First-principles data

According to DFT-r2SCAN, ZnCaSr2 (No. 99) has a mean Bader basin volume (Sr) of 36.7 Å³, a mean Bader basin volume (Ca) of 32.8 Å³ and a mean Bader basin volume (Zn) of 49.2 Å³.
According to DFT-r2SCAN, Al3LaSrO7 (No. 35) (temperature: 600 K) has a lattice thermal conductivity (a) of 2.0 W/(m K), a lattice thermal conductivity (b) of 2.2 W/(m K) and a lattice thermal conductivity (c) of 1.7 W/(m K).